Calculated properties

α-alumina in R-3c, fluorine–hafnium defect pair (F_O–Hf_Al) / DFT-r2SCAN / lowest total energy found for defects 3.22 Å apart minus that of the nearest pair in the +2 charge state -0.18 eV / lowest total energy found for defects 3.43 Å apart minus that of the nearest pair in the +2 charge state -0.19 eV / lowest total energy found for defects 3.56 Å apart minus that of the nearest pair in the +2 charge state -0.20 eV / lowest total energy found for defects 3.86 Å apart minus that of the nearest pair in the +2 charge state -0.19 eV / lowest total energy found for defects 4.16 Å apart minus that of the nearest pair in the +2 charge state -0.25 eV / lowest total energy found for defects 4.33 Å apart minus that of the nearest pair in the +2 charge state -0.26 eV
monoclinic ZrO2 in P21/c, Mg on Zr's site next to Sc on Zr's site / DFT-r2SCAN / lowest total energy found for defects 4.56 Å apart minus that of the nearest pair in the -3 charge state -0.07 eV
C in Fd-3m, Ge on C's site next to N on C's site / DFT-r2SCAN / lowest total energy found for defects 2.52 Å apart minus that of the nearest pair in the +1 charge state 1.19 eV / lowest total energy found for defects 2.95 Å apart minus that of the nearest pair in the +1 charge state 1.18 eV / lowest total energy found for defects 3.56 Å apart minus that of the nearest pair in the +1 charge state 1.18 eV
indium phosphide, cadmium–selenium defect pair (Cd_In–Se_P) / DFT-r2SCAN / lowest total energy found for defects 4.9 Å apart minus that of the nearest pair in the 0 charge state 0.25 eV
gallium phosphide, nitrogen–oxygen defect pair (N_P–O_P) / DFT-r2SCAN / lowest total energy found for defects 5.45 Å apart minus that of the nearest pair in the +1 charge state 0.21 eV
monoclinic hafnium oxide, lutetium–magnesium defect pair (Lu_Hf–Mg_Hf) / DFT-r2SCAN / lowest total energy found for defects 4.54 Å apart minus that of the nearest pair in the -3 charge state -0.07 eV
beta-silicon nitride, carbon–carbon defect pair (C_Si–C_Si) / DFT-r2SCAN / lowest total energy found for defects 3.89 Å apart minus that of the nearest pair in the 0 charge state -0.04 eV